Calculated properties

Ta4Nb4Ru (space group I4/mmm, #139)
functional: r2SCAN
ρ(300 K): 25.0 micro-ohm cm

P2/c InNbO4 (010)/Ibam Ba2ZnSb2 (010) interface
functional: r2SCAN+rVV10 with HSE06 band edges
E_v(film) - E_v(substrate): -3.46 eV
E_c(film) - E_c(substrate): 0.791 eV